First-principles data

We ran GGA-PBEsol on monoclinic Au$_{2}$HgSnTeSe$_{3}$ (space group Cm) and found that its heat of formation is -0.09 eV per atom.